Computed values

According to DFT (r2SCAN), calcium yttrium selenide (CaY₂Se₃) in No. 71 has a unscreened plasma energy of free electrons of 4.83 eV, a least unscreened plasma energy over polarisations of 3.90 eV, a lowest plasmon of 2.16 eV, a width of clear window above plasmon of 0.27 eV, a plasmonic quality −ε1/ε2 at 633 nm of 1.3 and a sunlight absorbed by an opaque piece of 43 %. At the DFT (r2SCAN) level, magnesium ruthenium fluoride (MgRuF₆) in No. 148 shows a density of 3.97 g/cm³, an energy above competing phases of -39 meV/atom and a cohesive energy of 4.34 eV/atom. At the r2SCAN+rVV10 level, Cmcm LaRh(010) on F-43m CdS(100), fit 2 (remark: this method failed a lab check: work of separation) shows a work of separation of 2.35 J/m². At the hybrid DFT (HSE06) level, ordered Hg₀.₅Cd₀.₅S in No. 122 (remark: or more) shows a least vertical distance from the electrons' band to the next, near its edge, in HSE06 of 3 eV.